{"formula": "tetragonal Mg2SiO4", "sg": "I-42d", "case": "(101) surface plane", "xc": "DFT-r2SCAN", "surface energy [J/m2]": 1.4}
{"formula": "monoclinic Zn2TeSe", "sg": "Cm", "case": "temperature: 300 K", "xc": "r²SCAN+rVV10", "phonon thermal conductivity (κph) [W/m-K]": 11, "isotope-pure lattice thermal conductivity (LTC) [W/m-K]": 11, "lattice thermal conductivity of a polycrystal with 100 nm grains [W/m-K]": 5.2, "lattice thermal diffusivity [mm²/s]": 6.8, "isochoric heat capacity per unit volume [MJ/(m³ K)]": 1.57, "heat-capacity-weighted phonon–phonon linewidth in per cent of frequency": 1.0}
{"formula": "orthorhombic Sb2Se3", "sg": "Fdd2", "observed": "Sb2Se3 (Pnma): electron mass 2.2 m_e", "xc": "r²SCAN+rVV10", "me* along b [mₑ]": 0.056, "electron effective mass me* along the a direction [mₑ]": 0.71, "electron mass parallel to the c-axis [mₑ]": 0.97}
{"formula": "monoclinic RbIBr", "sg": "C2/m", "xc": "MACE-MPA-0 (machine-learned potential)", "atomic volume [Å3/atom]": 49}
{"formula": "monoclinic GaZn2NaBr6", "sg": "C2/c", "xc": "r²SCAN+rVV10", "calculated smallest direct gap [eV]": 3.06}
{"formula": "cubic Zn7Co", "sg": "Fm-3m", "xc": "DFT-r2SCAN", "μ_Co [μB]": 1.30}
{"formula": "triclinic CoMn2V3P6O24", "sg": "P1", "xc": "DFT-HSE06", "highest Mn on-site moment magnitude within atom-centered spheres [μB]": 4.36, "highest Co on-site moment magnitude within atom-centered spheres [μB]": 2.62, "highest V on-site moment magnitude within atom-centered spheres [μB]": 0.82}
{"formula": "orthorhombic Zn3IrLa", "sg": "Cmcm", "xc": "DFT-r2SCAN", "spectral reflectance R(λ) at 450 nm [%]": 52, "spectral reflectance R(λ) at 550 nm [%]": 56, "spectral reflectance R(λ) at 633 nm [%]": 63, "spectral reflectance R(λ) at 650 nm [%]": 63}
{"formula": "hexagonal Ga3Ru2La", "sg": "P6/mmm", "xc": "DFT-r2SCAN", "partial DOS of La 5d states at EF per eV and La atom": 0.90, "partial DOS of La 4f states at EF per eV and La atom": 0.11, "partial DOS of Ru 4d states at EF per eV and Ru atom": 1.32, "partial DOS of Ga 4s states at EF per eV and Ga atom": 0.025, "partial DOS of Ga 4p states at EF per eV and Ga atom": 0.31}
{"formula": "monoclinic C6H8O6", "sg": "P21", "xc": "r²SCAN+rVV10 shifted to the HSE06 gap", "photon energy at which the direct absorption coefficient reaches 1 μm⁻¹ [eV]": 6.39, "calculated E_onset − Eg [eV]": 0.20, "photon energy at which the direct absorption coefficient reaches 10 μm⁻¹ [eV]": 7.46, "direct contribution to the absorption coefficient at 589 nm [per μm]": 0.00, "ideal solar conversion efficiency of a 0.5 micron thick PV cell without phonon-assisted absorption [%]": 0.0}
{"formula": "monoclinic Bi2Ca2O2S3", "sg": "C2/m", "xc": "DFT-r2SCAN", "closest Bi–O contact distance [Å]": 2.12, "closest Ca–O contact distance [Å]": 2.28, "closest Bi–S contact distance [Å]": 2.74}
{"formula": "triclinic Cu5Na2Si4O14", "sg": "P-1", "xc": "PBEsol+U", "remark": "without LO-TO splitting", "top zone-centre optical mode [cm-1]": 998}
{"formula": "orthorhombic MoW", "sg": "Cmmm", "xc": "DFT (LDA)", "atomic volume [Å3/atom]": 15}
{"formula": "orthorhombic MgScO4B", "sg": "Pnma", "xc": "DFT-r2SCAN", "atomic volume [Å3/atom]": 10}
{"formula": "tetragonal Mg2SrGe", "sg": "P4/nmm", "xc": "DFT-r2SCAN", "imaginary part of the dielectric constant due to interband transitions at 3 eV": 10, "imaginary part of the dielectric constant due to interband transitions at 5 eV": 4.3}
{"formula": "rhombohedral HgNa2Cs2Sb2", "sg": "R-3m", "xc": "r²SCAN+D3(BJ)", "remark": "doubtful", "reciprocal of the direction-averaged inverse hole effective mass [mₑ]": 0.870}